First-principles data

* Sc3Se4 in #65: r2SCAN meta-GGA unit-cell volume (14 atoms) 318.6 Å³
* Sn in P43212: MACE-MPA-0 (machine-learned potential) unit-cell volume 381.3 Å³, number of atoms in the cell 12